At the r2SCAN+rVV10 level, Pt<sub>2</sub>Si(100) grown on RuGa<sub>2</sub>(111) (remark: this method failed a lab check: work of separation) shows a work of separation of 2.93 J/m².

According to r2SCAN+rVV10, NaF(100) grown on CaMoO<sub>4</sub>(001) has a work of separation of 0.355 J/m², a shortest distance across of 2.33 Å and an interface dipole of -1.49 eV.

According to r2SCAN+rVV10, V<sub>2</sub>C(010) grown on CuInS<sub>2</sub>(101) (remark: this method failed a lab check: work of separation) has a work of separation of 2.75 J/m².

According to r2SCAN+rVV10, MgPd(110) grown on Nb<sub>3</sub>B<sub>2</sub>(100) has a work of separation of 2.84 J/m², a shortest distance across of 2.17 Å and a contact potential of 0.28 eV.

At the r2SCAN+rVV10 level, hexagonal Co(0001) grown on Ba<sub>2</sub>Nb<sub>5</sub>O<sub>9</sub>(001) shows a work of separation of 1.44 J/m², a shortest distance across of 2.49 Å and a contact potential of 2.03 eV.

According to r2SCAN+rVV10, AlInP<sub>2</sub>(112) [zincblende (110)] grown on CaNb<sub>2</sub>O<sub>6</sub>(100) has a work of separation of 0.74 J/m², a shortest distance across of 1.81 Å and an interface dipole of 3.27 eV.

According to r2SCAN+rVV10, P63/mmc WS2(0001) on Fm-3m NaF(100) has a work of separation of 0.256 J/m², a shortest distance across of 3.05 Å and an interface dipole of 0.183 eV.

At the r2SCAN+rVV10 level, CdBr<sub>2</sub>(0001) [4H polytype] grown on CaF<sub>2</sub>(111), coincidence cell 2 shows a work of separation of 0.192 J/m², a shortest distance across of 3.09 Å and an interface dipole of -0.130 eV.

At the r2SCAN+rVV10 level, a film of Ir(001) on ZrO<sub>2</sub>(−111) (baddeleyite structure) (remark: this method failed a lab check: a work of adhesion's change between two substrates) shows a work of separation of 1.67 J/m², a work of adhesion (at most twice the metal's surface energy) of 1.67 J/m² and a contact angle of 122 degrees.

According to r2SCAN+rVV10, SrSnO<sub>3</sub>(010) grown on BiOI(001) has a work of separation of 0.379 J/m², a shortest distance across of 3.28 Å and an interface dipole of 0.990 eV.

According to r2SCAN+rVV10, PdSb<sub>2</sub>(110) grown on AgInS<sub>2</sub>(101) (remark: this method failed a lab check: work of separation) has a work of separation of 0.90 J/m².

At the r2SCAN+rVV10 level, W<sub>5</sub>Si<sub>3</sub>(110) grown on BaF<sub>2</sub>(110) (remark: this method failed a lab check: work of separation) shows a work of separation of 0.846 J/m².

At the r2SCAN+rVV10 level, CoAl<sub>2</sub>O<sub>4</sub>(110) grown on InGaP<sub>2</sub>(112) [zincblende (110)] shows a work of separation of 1.28 J/m², a shortest distance across of 1.92 Å and an interface dipole of -0.08 eV.

According to r2SCAN+rVV10, a film of Al(111) on Zr-ended ZrB<sub>2</sub>(0001) (aluminium diboride structure) has a work of separation of 3.61 J/m², a work of adhesion (at most twice the metal's surface energy) of 2.06 J/m², a contact angle of 0 degrees and a spacing of 2.40 Å.

At the r2SCAN+rVV10 level, Pnma NiSi(111) on R-3m KSmS2(10-14) (remark: this method failed a lab check: work of separation) shows a work of separation of 1.20 J/m².

According to r2SCAN+rVV10, Pd<sub>5</sub>B<sub>2</sub>(201) grown on Ta<sub>2</sub>Si(112) has a work of separation of 4.55 J/m², a shortest distance across of 1.98 Å and a contact potential of 1.03 eV.

According to r2SCAN+rVV10, Ti<sub>5</sub>Si<sub>4</sub>(100) grown on InN(10-10) (remark: this method failed a lab check: work of separation) has a work of separation of 3.13 J/m².

According to r2SCAN+rVV10, P-3m1 PtS2(0001) on Fd-3m Ge(111) has a work of separation of 0.672 J/m², a shortest distance across of 2.51 Å and an interface dipole of 0.311 eV.

At the r2SCAN+rVV10 level, R3c BiFeO3(11-20) on F-43m SiGe(110) shows a work of separation of 2.63 J/m², a shortest distance across of 1.66 Å and an interface dipole of -0.538 eV.

At the r2SCAN+rVV10 level, Si(111) grown on GaSe(0001) (P6<sub>3</sub>/mmc), coincidence cell 2 shows a work of separation of 0.524 J/m², a shortest distance across of 2.80 Å and an interface dipole of 0.383 eV.

At the r2SCAN+rVV10 level, P63/mmc MoSe2(0001) on R-3m Bi2Te2Se(0001) shows a work of separation of 0.272 J/m², a shortest distance across of 3.63 Å and an interface dipole of 0.0430 eV.

According to r2SCAN+rVV10, Cu<sub>3</sub>Sn(100) grown on SrPd<sub>2</sub>(111) has a work of separation of 2.06 J/m², a shortest distance across of 2.63 Å and a contact potential of 1.86 eV.

At the r2SCAN+rVV10 level, Fm-3m Ag(111) on P6/mmm TaB2(10-11) shows a work of separation of 2.02 J/m², a shortest distance across of 2.30 Å and a contact potential of -0.00829 eV.

At the r2SCAN+rVV10 level, P-3m1 ZrS2(0001) on P21/c LaTaO4(011) shows a work of separation of 0.484 J/m², a shortest distance across of 2.02 Å and an interface dipole of 0.386 eV.